DFT results

Crystal; Space group; Case; Method; Remark; Result
SrThN2; P63/mmc; -; DFT-r2SCAN; -; energy separation between the two highest valence bands 0.30 eV
trigonal KInBr₃; P3̄; -; r2SCAN+rVV10; -; "E_hull 0.0 meV atom⁻¹; cohesive energy of the solid 2.99 eV per atom; mass density 3.92 g cm⁻³"
Y7B3; R-3m; -; DFT-r2SCAN; -; ΔH_f 0.00 eV per atom
a-La₀.₇Zr₀.₃O₁.₆₅/4H-SiC heterojunction; -; -; r2SCAN with hybrid band edges; a learned potential made the glass; valence-band offset ΔE_v (barrier for holes from 4H-SiC into La₀.₇Zr₀.₃O₁.₆₅) 2.032 eV
orthorhombic MgGeN2; Pna21; Ge on Mg's site; r2SCAN with HSE06 band edges; further charges may be stable; "zero-phonon line energy E_ZPL for capture of a hole by the defect with charge 0 3.06 eV; lattice relaxation energy for hole capture by the 0 charge state 1.10 eV; average phonon energy for hole capture in charge state 0 48 meV; lower bound on the electron–phonon coupling strength (Huang–Rhys S) for hole capture at defect charge 0 22.8; classical NMP hole-capture barrier (initial charge state 0) 0.88 eV; PL peak position for radiative hole capture by the 0 charge state 1.96 eV"
cubic Ba₃V₂Se₈; I4̄3d; temperature: 300; DFT-r2SCAN; -; "highest principal lattice thermal conductivity (LTC) at 300 K from an r2SCAN phonon BTE calculation 0.36 W/(m K); r2SCAN-BTE orientationally averaged lattice thermal conductivity at 300 K in the isotopically pure limit 0.38 W/(m K); proportion of heat-carrying phonon scattering due to four-phonon interactions in an r2SCAN BTE calculation at 300 K 10.7 %; phonon mean free path at 50% cumulative lattice thermal conductivity at 300 K (BTE, r2SCAN) 16.7 nm; κ_lat along the a axis at 300 K from the phonon Boltzmann equation in r2SCAN 0.36 W/(m K); b-axis lattice thermal conductivity at 300 K from the Boltzmann transport equation with r2SCAN 0.36 W/(m K)"
Mn4NiIrAl2; P-4m2; -; DFT-r2SCAN; -; "imaginary part of the interband dielectric function at 0.5 eV 42; imaginary part of the interband dielectric function at 0.75 eV 32; imaginary part of the interband dielectric function at 1 eV 20; imaginary part of the interband dielectric function at 1.25 eV 18; imaginary part of the interband dielectric function at 1.5 eV 17; imaginary part of the interband dielectric function at 2 eV 17"
RbPBr6; C2/m; -1.5% biaxial strain in the (001) plane; TPSSh; -; calculated minimum direct band gap 1.497 eV
tetragonal Ti₂MoRu; P4/mmm; -; DFT-r2SCAN; -; "imaginary part of the interband dielectric function at 3 eV 24; imaginary part of the interband dielectric function at 5 eV 14"
tetragonal SrPd₃Te; I4mm; -; DFT-r2SCAN; -; "unscreened Drude plasma energy 3.44 eV; lowest bulk plasmon energy 11.88 eV; solar energy absorption of an opaque layer 50 %; light transmittance τ_v of a 10 nm layer 32 %; width of the hyperbolic frequency range 0.00 eV; mean interband ε″ (800–2500 nm) 19"
Cr₀.₂₆₇Zn₀.₇₃₃Te; F4̄3m; chemically disordered alloy; r2SCAN+rVV10; -; site-averaged size of the atomic-sphere spin moment on chromium 3.63 μ_B
Na2NiH5; P4/mmm; -; DFT-r2SCAN; -; "solar energy absorption of an opaque layer 59 %; width of the hyperbolic frequency range 2.67 eV; mean interband ε″ (800–2500 nm) 0.00"
rhombohedral Ba₂HfTaS₆; R3̄m; -; DFT-r2SCAN; -; ΔH_f -1.91 eV per atom
NiAgRuCu2Al5; Cm; -; MS-PBEl; -; D(E) averaged from about 0.4 eV below to about 0.4 eV above E_F 0.345 states/eV per atom
tetragonal Sc₂VIr₅B₂; P4/mbm; -; DFT-r2SCAN; -; calculated E_g 0.00 eV
hexagonal Gd₃CuGeS₇; P6₃; -; r2SCAN and HSE06; signs depend on the cell's orientation; "piezoelectric constant d14 1.7 pC/N; piezoelectric constant d15 6.1 pC/N; piezoelectric constant d31 16.7 pC/N; piezoelectric constant d33 -44.9 pC/N"
monoclinic Rb₂LiTlI₄; P2/m; -; DFT-HSE06; doubtful: two programs disagree under PBEsol; lowest ω_opt(Γ) (< 0 if imaginary) -121.0 cm-1
monoclinic CmSbO₄; P2₁/c; -; DFT-r2SCAN; -; m_e* 0.45 m0
rhombohedral LiSnF₃; R3m; -; DFT-HSE06; -; calculated E_g 4.82 eV
tetragonal Zn₃BeTe₄; I4̄2m; -; DFT-r2SCAN; signs depend on the cell's orientation; second-harmonic generation coefficient d14 -36.2 pm/V
Cu3PSe2S2; Pmn21; Cu vacancy, site 2a at 0 0.17 0; r2SCAN with HSE06 band edges; -; "(0/-) thermodynamic transition level above the valence band edge 0.06 eV; (0/-) thermodynamic transition level below the conduction band edge 1.51 eV"
monoclinic Ca₄GdO(BO₃)₃; Cm; -; BLYP; in its own antiferromagnetic order; net magnetization 0.00 μB/atom
trigonal BaAlOsO₆; P312; -; DFT-HSE06; -; calculated E_g 1.82 eV
orthorhombic CuReO₄; Cmcm; -; r2SCAN+U+rVV10; -; "shear modulus of elasticity 19 GPa; elastic modulus 49 GPa"